First-principles data

With HSE03, we obtain for L12 ZrRh₃ in Pm3̄m (+3.6% isotropic strain within the (111) plane) a lowest q = 0 optical phonon frequency ν_opt (minus sign if imaginary) of 130.4 1/cm.